Computed values

1. Pt3AlO2 (space group P-3m1): derived from the RPA on the volume (on r2SCAN's orbitals) mass density ρ within the random phase approximation (RPA) 14.69 g/cm³
2. cubic SrFeO3, +3% [001] uniaxial strain: DFT-r2SCAN cell volume per atom 11 A^3/atom
3. D023 Cu3Zn (space group I4/mmm): DFT-r2SCAN ε_1 at 633 nm -16, imaginary permittivity ε″ at 633 nm 3.1
4. NaInO2 (space group R-3m): DFT-r2SCAN convex hull distance ΔE_hull 0.0 meV atom⁻¹, cohesive energy (E_coh) 4.17 eV atom⁻¹, ρ_calc 5.70 g/cm³
5. LaWO4Cl (space group Pnma): DFT-r2SCAN electron Fröhlich coupling constant 5.87, average LO phonon energy 42 meV
6. La3AuGa2(110) slab (space group P4/mmm), slab thickness = 10.6 Å: DFT-r2SCAN density of states within about 0.2 eV of the Fermi energy 0.820 states/eV per atom
7. Li2BaMg(PO4)2 (space group P-3), absolute temperature 600 K: DFT-r2SCAN frequency at 50% cumulative lattice thermal conductivity 62 cm^-1, frequency at 90% cumulative lattice thermal conductivity 321 cm^-1
8. Na3Al(HPO4)(PO4)(OH) (space group C2/m): DFT-r2SCAN rigidity modulus 35.2 GPa, Young's modulus E 89.7 GPa, Poisson's ratio 0.28, ρ_calc 2.70 g/cm³, incompressibility K 65.4 GPa, elastic anisotropy (universal index) 0.39
9. BaAgBr3 (space group C2/m): r2SCAN+rVV10 electron effective mass at 9° from [101] 0.31 mₑ, m_e* perpendicular to that axis 0.40 mₑ
10. BaGa4O7 (space group Pmn2_1): r2SCAN with HSE06 band edges p-type pinning energy E_pin(p) − E_VBM 1.35 eV
11. Ca2Al3Ge (space group Pmm2): DFT-r2SCAN reflectance at 450 nm 40 %, reflectance at 550 nm 50 %, reflectance at 633 nm 47 %, reflectance at 650 nm 46 %
12. NiCuAl (space group P3m1): DFT-r2SCAN ρ_calc 7.06 g/cm³, E_compound − E_competing phases 63 meV atom⁻¹, cohesive energy (E_coh) 4.43 eV atom⁻¹, DOS at E_F 0.43 per eV per atom
13. Li2AgHgF6 (space group P1): DFT-HSE06 computed smallest direct band-gap energy E_g,dir 2.92 eV, computed fundamental gap including spin–orbit effects 2.80 eV
14. corundum-type Mg4Nb2O9: DFT-r2SCAN O vacancy formation energy E_vac at the surface 6.01 eV
15. Rb2CePaTe4 (space group P2/m): r2SCAN+rVV10 number of electrons in occupied 5f states per Pa atom 1.9, occupied Pa 5f band center relative to the Fermi level -0.69 eV, number of electrons in occupied 5s states per Te atom 1.7, occupied Te 5s band center relative to the Fermi level -11.50 eV, number of electrons in occupied 5p states per Te atom 4.7, occupied Te 5p band center relative to the Fermi level -3.17 eV
16. ErRhB4 (space group Pbam): DFT-r2SCAN (remark: metallic, and in good metals electrons carry most of the heat) ratio of bulk to shear moduli (K/G) 1.42, longitudinal elastic wave velocity (v_l) 7.13 km/s, shear sound velocity 4.29 km/s, mean sound velocity v_m 4.75 km/s, Debye temperature 656 K, minimal lattice thermal conductivity (k_min) 1.9 W m⁻¹ K⁻¹
17. VNb2 (space group I4/mmm): DFT-HSE06 frequency of the lowest Γ-point optical mode (negative values denote imaginary frequencies) 153.9 cm^-1
18. SnMo3S7Te (space group P3m1), under +1.5% shear between [1-100] and [0001]: rev-vdW-DF2 E_strain 0.055 meV atom⁻¹, shearing stress 0.096 GPa
19. Tl2Pb3CeSe6 (space group C2/m): r2SCAN+rVV10 convex hull distance ΔE_hull 24 meV atom⁻¹, cohesive energy (E_coh) 3.79 eV atom⁻¹, ρ_calc 7.68 g/cm³, heat of formation with spin-orbit effects included -0.835 eV atom⁻¹
20. Y3AuO6 (space group P-1): DFT-r2SCAN effective mass of electrons 2.30 mₑ
21. LiSn2SbTe4 (space group P2/m): r2SCAN+rVV10 absorption cross section per unit volume of a small sphere in water from 400 to 700 nm 15 μm²/μm³, absorption cross section per unit volume of a small sphere in water from 700 to 1350 nm 2.9 μm²/μm³
22. ordered Na0.25Li0.75NH2 (space group I-4): DFT-HSE06 computed smallest direct band-gap energy E_g,dir 4.32 eV, computed fundamental gap including spin–orbit effects 4.17 eV
23. MgHg2Se3 (space group Imm2): r2SCAN+SOC (remark: The undoped crystal's own electrons and holes change the coefficient by 10 μV/K or more up to 10¹⁸ per cm³ at 600 K and up to 10¹⁹ at 900 K, and the second set's often at heavier doping and lower temperature too. Those values, of which some even have their sign reversed, hang on the gap, and on giving electrons and holes the same relaxation time. r2SCAN usually makes a gap too narrow. HSE06 gives these bands a gap of 0.88 eV) intrinsic a-axis thermopower at 300 K -504 μV K⁻¹, intrinsic a-axis thermopower at 600 K -261 μV K⁻¹, intrinsic a-axis thermopower at 900 K -169 μV K⁻¹, Seebeck coefficient S_b of the undoped material at 300 K -721 μV K⁻¹, Seebeck coefficient S_b of the undoped material at 600 K -352 μV K⁻¹, Seebeck coefficient S_b of the undoped material at 900 K -233 μV K⁻¹
24. Si (110)–ScAs interface: r2SCAN with HSE06 band edges (remark: this method failed its lab check) Schottky barrier Φ_n 0.48 eV, Schottky barrier Φ_p 0.64 eV